Computed values

monoclinic PtGe2Te2S2 [C2/m] | r2SCAN+rVV10 | energy above the convex hull 98 meV atom⁻¹ | cohesive energy 3.92 eV atom⁻¹ | ρ 6.61 g cm⁻³ | formation energy with SOC -0.284 eV atom⁻¹
BiPaTe4 [P2/m] | r2SCAN+rVV10 | electron effective mass 4.30 m0
tetragonal Hf2PdIn [P4/mmm] | DFT-HSE06 | softest optical mode frequency at q = 0 (negative if unstable) 77.40 1/cm
monoclinic ZrTe2S [P21/m] | r2SCAN+rVV10 | formation energy -1.04 eV atom⁻¹
trigonal TiTa2Te4Se2 [P3m1] | r2SCAN+rVV10 | average atomic basin volume of titanium from Bader analysis 10.4 Å³ | average atomic basin volume of tantalum from Bader analysis 15.8 Å³ | average atomic basin volume of tellurium from Bader analysis 33.3 Å³ | average atomic basin volume of selenium from Bader analysis 31.9 Å³
monoclinic YSc5N6 [C2/m] | DFT-r2SCAN | phonon frequency ω of the mode with the highest Raman intensity 263 1/cm | Raman peak area percent (strongest line) 33 | scattering efficiency of the strongest Raman line 230 ×10⁻⁹ per cm per sr | total Raman scattering efficiency S 710 ×10⁻⁹ per cm per sr | mean ε∞ 10.17
hexagonal Ca3Ge4 [P63/m], N_Ge, 12i site at (0.09, 0.35, 0.1), under the growth conditions most favorable for the defect | r2SCAN with HSE06 band edges (remark: further charges may be stable) | formation energy at the VBM for charge state +1 1.56 eV | formation energy at the VBM for charge state -1 2.78 eV
hexagonal NbNi6Al [P-6m2] | DFT-r2SCAN | smallest nickel–nickel separation d_min 2.44 angstrom | closest Nb–Ni contact distance 2.54 angstrom | closest Ni–Al contact distance 2.54 angstrom
Ca2ZnO3 [Cmc21] | DFT-HSE06 | computed widest DOS gap near the Fermi level EF 4.089 eV | computed energy of the lowest unoccupied state relative to the highest occupied state 4.089 eV
triclinic CuTaPS5 [P-1] | r2SCAN+rVV10 | E_coh with spin-orbit coupling 4.50 eV atom⁻¹
C16H12Br2CuN8 [P-1] | r2SCAN+rVV10 | closest C–H contact distance 1.08 angstrom | closest C–N contact distance 1.15 angstrom | smallest nitrogen–nitrogen separation d_min 1.30 angstrom | closest Cu–N contact distance 1.98 angstrom | closest Cu–Br contact distance 2.40 angstrom
rhombohedral Bi2Se3 (bismuth(III) selenide) [R-3m] | r2SCAN+rVV10 | LTC in the direction of easiest heat flow at 300 K from the phonon Boltzmann equation at the r2SCAN level 2.66 W m⁻¹ K⁻¹
hexagonal CuSc4C2S [P-6m2] | DFT-PBEsol | softest optical mode frequency at q = 0 (negative if unstable) 94.65 1/cm
tetragonal MgTiPt2 [P4/mmm], (102) face | DFT-r2SCAN | r²SCAN adsorption energy E_ads of molecularly adsorbed CH4 -0.24 eV
tetragonal TiCu4As2P2 [I4/mmm] | r2SCAN+rVV10 | ρ 6.37 g cm⁻³ | decomposition energy ΔEd (compound minus competing phases) 233 meV atom⁻¹ | cohesive energy 3.96 eV atom⁻¹ | density of states at the Fermi energy 0.42 per eV per atom
CrB-type manganese monoboride, biaxial ε∥ = -1.6%, (010) plane | DFT-r2SCAN | computed E_gap 0.00 eV [experimental value: unstrained MnB (Pnma): band gap = 0 eV (a metal, no gap)]